Calculated properties

Task: estimate the r²SCAN+rVV10 result for orthorhombic MgBa2As2 (space group Cmc21).
Answer: nearest-neighbour bond length d(Mg–As) 2.70 Å and nearest-neighbour bond length d(Ba–As) 3.19 Å

Task: estimate the HSE06 hybrid DFT result for orthorhombic ordered Cd0.25Zn0.75S0.25Te0.75 (space group Amm2).
Answer: volume per atom 28.0 Å³/atom

Q: What does r²SCAN+U and HSE06 give for AlCrMoO6 (space group P42nm)?
A: The ν of the strongest IR band is 571 1/cm, the band strength A of the most intense IR absorption is 2523 km/mol, the total IR intensity is 13289 km/mol and the highest polar LO phonon frequency is 835 1/cm.

Task: estimate the HLE17 result for orthorhombic AuNb4 (space group Fmmm) (+2.4% uniaxial strain along [001]).
Answer: DOS near EF (about ±0.2 eV) 0.935 states/eV per atom

Q: What does r2SCAN meta-GGA give for triclinic Ba2UO10P2 (space group P-1) (at 300 K)?
A: The median heat-carrier speed in the least thermally conductive direction is 1.2 km/s and the median phonon lifetime (heat-carrying modes, minimum-κ direction) is 6.9 ps.

Task: estimate the HSE06+SOC result for the AlN/In0.1875Al0.5Ga0.3125N heterojunction, pseudomorphic on GaN(0001).
Answer: barrier height for electrons going from AlN to In0.1875Al0.5Ga0.3125N -1.328 eV, calculated bandgap of AlN 5.080 eV and calculated bandgap of In0.1875Al0.5Ga0.3125N 3.369 eV

Task: estimate the r²SCAN+rVV10 result for La8CSe4S3 (space group R-3m).
Answer: product of resistivity and electron mean free path along the least favourable axis 31.9 ×10⁻¹⁶ Ω m²

Task: estimate the r²SCAN+U result for tetragonal WCu2O4 (space group I41/amd).
Answer: formation energy -1.31 eV atom⁻¹

Task: estimate the DFT (PBEsol) result for tetragonal SnKCs2OF5 (space group I4mm) (-0.8% uniaxial strain along [110]).
Answer: E_strain 0.281 meV per atom and uniaxial stress (tension positive) -0.521 GPa

Task: estimate the r2SCAN meta-GGA result for trigonal Ag2BaS2 (space group P-3m1).
Answer: relative change in cell parameter a (%) for a relative volume change of 1% 0.35 and Δc/c (%) per 1% ΔV/V 0.30

Task: estimate the r2SCAN meta-GGA result for monoclinic WGeAs (space group C2/m).
Answer: plasma frequency ωp 1.45 eV, root-mean-square Fermi velocity 3.45 ×10⁵ m/s, figure of merit ρ0λ 89.1 ×10⁻¹⁶ Ω m², minimum plasma frequency 1.11 eV, largest intraband plasma frequency 1.75 eV and electrical resistivity times electron mean free path (ρ·λ) for transport along the best axis 64.9 ×10⁻¹⁶ Ω m²

Q: What does HSE06 hybrid DFT give for tetragonal Ga2Te3 (space group I41md)?
A: The calculated minimum direct energy gap is 1.793 eV.